With HSEsol, we obtain for LaCoGa2Bi (P4/mmm) a bulk modulus of 80 GPa.